{"compound": "tetragonal Sn₄Ag₃PdSr₂", "space_group": "P4̄m2", "method": "r2SCAN", "mean Sr Bader volume [Å^3]": 20.7, "mean Pd Bader volume [Å^3]": 24.4, "mean Ag Bader volume [Å^3]": 24.7, "mean Sn Bader volume [Å^3]": 27.6}
{"compound": "NdGa2Al2", "space_group": "I4/mmm", "method": "r2SCAN", "mean Nd Bader volume [Å^3]": 21.4, "mean Ga Bader volume [Å^3]": 26.3, "mean Al Bader volume [Å^3]": 12.0}
{"compound": "BaSrPb", "space_group": "Pnma", "method": "r2SCAN", "mean Ba Bader volume [Å^3]": 35.4, "mean Sr Bader volume [Å^3]": 24.6, "mean Pb Bader volume [Å^3]": 67.2}
{"compound": "triplite-type Co₂PO₄F", "space_group": "C2/c", "method": "r²SCAN+U", "mean Co Bader volume [Å^3]": 9.9, "mean P Bader volume [Å^3]": 2.7, "mean O Bader volume [Å^3]": 13.5, "mean F Bader volume [Å^3]": 12.7}
{"compound": "trigonal SnCa₂I₆", "space_group": "P3̄1m", "method": "r²SCAN+rVV10", "mean Ca Bader volume [Å^3]": 14.6, "mean Sn Bader volume [Å^3]": 25.0, "mean I Bader volume [Å^3]": 51.2}
{"compound": "hexagonal PtCa", "space_group": "P6₃/mmc", "method": "r2SCAN", "mean Ca Bader volume [Å^3]": 14.2, "mean Pt Bader volume [Å^3]": 34.0}
{"compound": "monoclinic Ru₂Sr₂As₂N", "space_group": "C2/m", "method": "r2SCAN", "mean Sr Bader volume [Å^3]": 18.3, "mean Ru Bader volume [Å^3]": 18.7, "mean As Bader volume [Å^3]": 25.5, "mean N Bader volume [Å^3]": 13.4}
{"compound": "trigonal ordered MgI₀.₅Cl₁.₅", "space_group": "P3̄m1", "method": "r²SCAN+rVV10", "mean Mg Bader volume [Å^3]": 5.7, "mean I Bader volume [Å^3]": 46.8, "mean Cl Bader volume [Å^3]": 31.8}
{"compound": "monoclinic MnTlFrCl₄", "space_group": "P2₁/m", "method": "r²SCAN+U+rVV10", "mean Fr Bader volume [Å^3]": 42.5, "mean Tl Bader volume [Å^3]": 30.6, "mean Mn Bader volume [Å^3]": 13.2, "mean Cl Bader volume [Å^3]": 33.0}
{"compound": "CsMoO3(IO3)", "space_group": "Pna21", "method": "r2SCAN", "mean Cs Bader volume [Å^3]": 36.0, "mean Mo Bader volume [Å^3]": 9.2, "mean I Bader volume [Å^3]": 15.6, "mean O Bader volume [Å^3]": 15.7}
{"compound": "tetragonal PdNbTi₂", "space_group": "P4/mmm", "method": "r2SCAN", "mean Ti Bader volume [Å^3]": 11.5, "mean Nb Bader volume [Å^3]": 20.8, "mean Pd Bader volume [Å^3]": 21.9}
{"compound": "cubic TlNaFr₂F₆", "space_group": "Fm3̄m", "method": "r2SCAN", "mean Fr Bader volume [Å^3]": 35.6, "mean Na Bader volume [Å^3]": 8.6, "mean Tl Bader volume [Å^3]": 14.6, "mean F Bader volume [Å^3]": 15.7}
{"compound": "monoclinic lanthanum(III) molybdate", "space_group": "C2/c", "method": "r2SCAN", "mean La Bader volume [Å^3]": 18.1, "mean Mo Bader volume [Å^3]": 10.1, "mean O Bader volume [Å^3]": 15.6}
{"compound": "orthorhombic NiSiSe", "space_group": "Pca2₁", "method": "r2SCAN", "mean Ni Bader volume [Å^3]": 12.8, "mean Si Bader volume [Å^3]": 13.1, "mean Se Bader volume [Å^3]": 20.2}
{"compound": "cubic Mg₄ScBa", "space_group": "F4̄3m", "method": "r2SCAN", "mean Ba Bader volume [Å^3]": 31.0, "mean Sc Bader volume [Å^3]": 24.6, "mean Mg Bader volume [Å^3]": 28.1}